Simulation summary

compound	symmetry	method	result
Si7Ge	P-43m	GFN1-xTB (tight binding)	cell volume (8 atoms) 178.3 Å³
monoclinic CrGeSe$_{3}$	P2$_{1}$/m	r2SCAN+rVV10	cell volume (10 atoms) 217.5 Å³; volume per atom 21.75 Å³
GdRh2Si2	I4/mmm	HSEsol	cell volume (10 atoms) 159.7 Å³; volume per atom 15.97 Å³
monoclinic Pb$_{3}$SnS$_{4}$	C2/m	r2SCAN+SOC	cell volume 414.8 Å³; number of formula units Z 2
tetragonal BaFeSb$_{2}$	P4/nmm	DFT (PBE)	cell volume (8 atoms) 234.2 Å³
rhombohedral Y$_{2}$In$_{2}$Se	R$\bar{3}$m	PET-OMat-S (machine-learned potential)	cell volume (hexagonal axes, 15 atoms) 394.8 Å³; volume per atom 26.32 Å³
trigonal YInAlN$_{3}$	P3m1	AM05	cell volume 70.32 Å³; number of atoms in the cell 6
SrSnV2MoO11	Cc	DFT (r2SCAN)	cell volume (64 atoms) 933.1 Å³
Ba2ZrHfO6	Fm-3m	DFT (r2SCAN)	cell volume 586.3 Å³; number of formula units Z 4
rhombohedral Ca$_{3}$Cu$_{7}$MgZn	R$\bar{3}$m	DFT (PBEsol)	cell volume (hexagonal axes) 1190 Å³; number of atoms in the cell 72
tetragonal LiFeHfO$_{4}$	I$\bar{4}$m2	SevenNet-0 (machine-learned potential)	cell volume 163.8 Å³; number of formula units Z 2
α-GeTe	R3m	optB86b-vdW	cell volume (hexagonal axes, 6 atoms) 164.2 Å³; volume per atom 27.37 Å³